Simulation summary

* Au₂ScSn in Fm-3m: r²SCAN mean Bader basin volume V_Bader of Sc 11.1 Å³, mean Bader basin volume V_Bader of Au 23.9 Å³, mean Bader basin volume V_Bader of Sn 19.6 Å³
* As₄In₄SZn in R3m: optB88-vdW (remark: doubtful: it includes the strain energy of another functional's geometry) formation energy per atom -0.30 eV/atom
* MgGaAlTe2Se2 in P1: r²SCAN+rVV10 average on-site force constant of Mg 86 N/m, average on-site force constant of Ga 142 N/m, average on-site force constant of Al 154 N/m, average on-site force constant of Te 114 N/m, average on-site force constant of Se 121 N/m
* Ni₆Y₁₂Zn in Im-3: r²SCAN density of states at the Fermi energy 1.02 per eV per atom
* CdCoIO₆ in P312: r²SCAN energy offset between the first and second valence bands 0.00 eV
* Cu₃NaTe₂ in R-3m: r²SCAN+SOC (remark: The undoped crystal's own electrons and holes change the coefficient by 10 μV/K or more up to 10¹⁸ per cm³ at 600 K and up to 10¹⁹ at 900 K, and the second set's often at heavier doping and lower temperature too. Those values, of which some even have their sign reversed, hang on the gap, and on giving electrons and holes the same relaxation time. r2SCAN usually makes a gap too narrow. HSE06 gives these bands a gap of 0.79 eV) intrinsic conductivity per unit relaxation time (σ/τ) at room temperature 0.00038 ×10¹⁸ per Ω m s, intrinsic conductivity per unit relaxation time (σ/τ) at T = 600 K 0.054 ×10¹⁸ per Ω m s, intrinsic conductivity per unit relaxation time (σ/τ) at T = 900 K 0.38 ×10¹⁸ per Ω m s
* Ba3OS2 in P-3m1, (10-11) surface, ending in half a plane of Ba over S, Ba and O, from the bulk band edges: HSE surface ionization potential 4.24 eV
* BaCuN in C2/c, electrons: r²SCAN+SOC (remark: The undoped crystal's own electrons and holes change the coefficient by 10 μV/K or more up to 10¹⁹ per cm³ at 300 K, up to 10²⁰ at 600 K and up to 10²⁰ at 900 K, and the second set's often at heavier doping and lower temperature too. Those values hang on the gap, and on giving electrons and holes the same relaxation time. r2SCAN can close a real gap. HSE06 gives these bands a gap of 0.55 eV) Seebeck coefficient α for a doping density of 1e+18/cm³ at 600 K -64 uV/K, Seebeck coefficient α for a doping density of 1e+19/cm³ at 600 K -69 uV/K, Seebeck coefficient α for a doping density of 1e+20/cm³ at 600 K -82 uV/K
* amorphous Ti61Al39 oxide: r²SCAN+rVV10 (remark: a learned potential made the glass) k_min(300 K) in the Cahill-Pohl model 1.3 W/(m K), κ_min (Cahill-Pohl, high-T limit) 1.7 W/(m K), longitudinal speed of sound 7.18 km/s, shear wave velocity 3.85 km/s
* IrSn₈Sr₂ in P4/mmm: r²SCAN formation energy per atom -0.32 eV/atom
* Ir₁₀MnRe in C2/m: HSE V/N 14.0 Å³/atom
* AgPS2 in R-3, at 300 K: r²SCAN 100 × F_cubic/F_harmonic at classical thermal displacements 20, four-phonon scattering as a percentage of all scattering of heat-carrying phonons 14, wave-like tunneling share of κ_L in percent 19
* baddeleyite-type HfO₂, N-Li pair (N_O–Liᵢ): HSE (remark: some electrons of N_O–Li_i(-2) may be the host's own) defect magnetic moment μ in the q = -2 state 0 μ_B
* HfNPZn in R-3m: r²SCAN V/N 14.9 Å³/atom
* Pt12ZnSb3 in P4/mmm: r²SCAN electron occupation of the 5p subshell per antimony atom 3.0, barycentre of the filled part of the Sb 5p band referenced to the Fermi energy -6.22 eV
* gray Se: r²SCAN+rVV10 with HSE06 band edges p-type doping limit above the VBM -0.62 eV